Simulation summary

formula & space group & method & remark & result & expt. \\
\hline
Li4VO4F & Cc & r2SCAN & - & energy above hull 41 meV/atom; cohesive energy 4.96 eV/atom; density 2.44 g/cm³ & - \\
Na3LiPa2Te6 & C2/m & r2SCAN+rVV10 & - & energy above hull 4 meV/atom; cohesive energy 3.96 eV/atom; density 5.73 g/cm³ & - \\
Rb2NiCl6 & Fm-3m & r2SCAN+U+rVV10 & - & energy above hull 75 meV/atom; density 3.26 g/cm³ & - \\
Sr2ZnMoO6 & P21/c & r2SCAN & - & energy above hull 2 meV/atom; cohesive energy 5.37 eV/atom; density 5.78 g/cm³ & - \\
VOBr2 & Immm & r2SCAN+U+rVV10 & - & energy above hull 26 meV/atom; density 4.51 g/cm³ & - \\
C28H32CdN2O4P2S4 & P-1 & r2SCAN+rVV10 & - & energy above hull 193 meV/atom; cohesive energy 4.74 eV/atom; density 1.62 g/cm³ & - \\
CsTbP4O12 & P21 & r2SCAN & 4f levels left out & energy above hull 0.0 meV/atom; density 3.68 g/cm³ & - \\
Cu2In2O5 & P2/c & r2SCAN+U & - & energy above hull 10 meV/atom; density 6.77 g/cm³ & - \\
LiCeF5 & I41/a & r2SCAN & - & energy above hull 0.0 meV/atom; cohesive energy 5.19 eV/atom; density 4.54 g/cm³ & - \\
Na3Ca3AlP4 & P63mc & r2SCAN & - & energy above hull 0.0 meV/atom; cohesive energy 3.45 eV/atom; density 2.21 g/cm³ & Na3Ca3AlP4 (phase not stated): density = 2.21 g/cm³ (200 K, hexagonal, X-ray density) \\
C10H10FN2O2V & C2/c & r2SCAN+rVV10 & - & energy above hull 210 meV/atom; cohesive energy 5.10 eV/atom; density 1.73 g/cm³ & - \\
CsPa(AsO4)2 & P-3m1 & r2SCAN & - & energy above hull 0.0 meV/atom; cohesive energy 5.18 eV/atom; density 4.29 g/cm³; formation energy with spin-orbit coupling -2.227 eV/atom & - \\
BaLaCuO3 & Cmcm & r2SCAN & - & energy above hull 41 meV/atom; cohesive energy 5.65 eV/atom; density 5.65 g/cm³ & - \\
RbBa2BiO5 & Immm & r2SCAN & - & energy above hull 0.0 meV/atom; cohesive energy 4.43 eV/atom; density 6.28 g/cm³; formation energy with spin-orbit coupling -2.009 eV/atom & - \\
Cd5PoS4 & I-4m2 & r2SCAN+rVV10 & - & energy above hull 35 meV/atom; cohesive energy 2.79 eV/atom; density 5.48 g/cm³; formation energy with spin-orbit coupling -0.637 eV/atom & - \\
Rb2Mg2HF5 & P4/mmm & r2SCAN & - & energy above hull 10 meV/atom; cohesive energy 4.16 eV/atom; density 3.90 g/cm³ & - \\
K2MgBe2Se4 & C2/m & r2SCAN & - & energy above hull 16 meV/atom; cohesive energy 3.57 eV/atom; density 3.53 g/cm³ & - \\
InSiAs & Imm2 & r2SCAN+rVV10 & - & energy above hull 93 meV/atom; cohesive energy 3.66 eV/atom; density 4.80 g/cm³ & - \\
TlAgPdF6 & P42nm & r2SCAN & - & energy above hull 63 meV/atom; cohesive energy 3.16 eV/atom; density 5.74 g/cm³; formation energy with spin-orbit coupling -1.553 eV/atom & - \\
Rb2GaVF6 & R-3m & r2SCAN+U & - & energy above hull 118 meV/atom; density 3.94 g/cm³ & - \\
Ag8TiSe6 & Pmn21 & r2SCAN & - & energy above hull 10 meV/atom; cohesive energy 3.21 eV/atom; density 6.81 g/cm³ & - \\
K2Cu5(OH)4Cl8·2H2O & Pc & r2SCAN & - & energy above hull 0.0 meV/atom; cohesive energy 3.41 eV/atom; density 2.92 g/cm³ & - \\
Al2O3 & R3m & r2SCAN & - & energy above hull 107 meV/atom; cohesive energy 6.34 eV/atom; density 3.75 g/cm³ & Al2O3 (phase not stated): cohesive energy = 730 kcal/mol, or 6.33 eV per atom, density = 3.99 g/cm³ (theoretical density) \\
PtSnSe4 & P2/m & r2SCAN+rVV10 & - & energy above hull 13 meV/atom; cohesive energy 3.86 eV/atom; density 7.34 g/cm³; formation energy with spin-orbit coupling -0.453 eV/atom & - \\